First-principles data

When OsRuRh8 [P2/m] is calculated with DFT (LDA), the volume of the unit cell is 133.2 Å³, the number of atoms in the cell is 10 and the volume per atom is 13.32 Å³.
We ran DFT (r2SCAN) on La2Pt3Zn3 [Amm2] and found that its unit cell volume (16 atoms) is 324.2 Å³.
When CdTl2Cl2 [I4/mmm] is calculated with DFT (r2SCAN), the unit-cell volume is 363.3 Å³ and the number of formula units Z is 2.
We ran DFT (r2SCAN) on trigonal RuAg₁₈N₆Se₅O₁₈ [P3, #143] and found that its unit-cell volume is 715.2 Å³ and its number of atoms in the cell is 48.
When trigonal In₃TlCs₄I₈ [P-3m1, #164] is calculated with PET-OMAD-S (machine-learned potential), the unit cell volume (Z = 1) is 750.0 Å³.
We ran DFT (r2SCAN) on rhombohedral NbIn₈Sc₇F₄₈ [R-3, #148] and found that its cell volume (hexagonal axes) is 2916 Å³ and its number of formula units Z is 3.
When tetragonal SrSnO3 [I4/mcm] is calculated with DFT (r2SCAN), the conventional cell volume (20 atoms) is 265.0 Å³.
We ran PBE+D3(BJ) on monoclinic ordered W₀.₅Mo₀.₅SSe [Pm, #6] and found that its unit cell volume is 111.0 Å³, its number of atoms in the cell is 6 and its volume per atom is 18.49 Å³.
We ran PET-OMAD-S (machine-learned potential) on cubic Sn₇Ge [P-43m, #215] and found that its unit cell volume is 265.5 Å³ and its number of formula units Z is 1.
We ran vdW-DF on tetragonal Ca₄AsS₂Cl [I4/mmm, #139] and found that its unit-cell volume is 411.3 Å³ and its number of formula units Z is 2.
We ran DFT (r2SCAN) on monoclinic AlGaIr₂Ca₂ [C2/c, #15] and found that its volume of the conventional unit cell is 486.6 Å³ and its number of formula units Z is 4.
When tetragonal ordered In₀.₅Al₀.₅P [P-4m2, #115] is calculated with RPBE, the unit-cell volume (4 atoms) is 96.46 Å³.
When monoclinic Sc₂Cl₃ [C2/m, #12] is calculated with r²SCAN+rVV10, the unit cell volume is 474.6 Å³ and the number of formula units Z is 4.
We ran LAK on tetragonal AgIr₂In₃ [P4/mmm, #123] and found that its conventional cell volume is 114.4 Å³ and its number of atoms in the cell is 6.
When monoclinic PdCoY₄ [C2/c, #15] is calculated with MACE-MPA-0 (machine-learned potential), the unit-cell volume (Z = 4) is 609.7 Å³ and the volume per atom is 25.40 Å³.
We ran DFT (LDA) on monoclinic SnNbS₂Se₂ [C2/m, #12] and found that its unit cell volume (12 atoms) is 250.1 Å³.
We ran r²SCAN+rVV10 on SrCaZnSbAs [Cmc21] and found that its volume of the unit cell is 535.8 Å³ and its number of formula units Z is 4.
When monoclinic Na₃BSe₃ [C2/c, #15] is calculated with DFT (PBEsol), the cell volume V is 648.1 Å³, the number of formula units Z is 4 and the volume per atom is 23.15 Å³.
When δ-GaSe [P63mc] is calculated with SevenNet-l3i5+D3(BJ) (machine-learned potential), the volume of the conventional unit cell (16 atoms) is 393.0 Å³ and the volume per atom is 24.56 Å³.
When tetragonal Zn₃Ag₄ [I4/mmm, #139] is calculated with DFT (PBEsol), the unit cell volume (Z = 2) is 215.6 Å³.
When MgIrGe [P-62m] is calculated with DFT (PBEsol), the unit cell volume is 142.2 Å³ and the number of formula units Z is 3.
We ran hybrid DFT (HSE06) on monoclinic Pb₃Ag₇ [C2/m, #12] and found that its conventional cell volume (Z = 2) is 421.9 Å³ and its volume per atom is 21.09 Å³.
We ran rVV10 on monoclinic Sn₂VI₆ [C2/m, #12] and found that its cell volume V is 698.1 Å³, its number of atoms in the cell is 18 and its volume per atom is 38.78 Å³.
When orthorhombic GaTi₃C [Cmcm, #63] is calculated with DFT (r2SCAN), the conventional cell volume is 281.0 Å³ and the number of formula units Z is 4.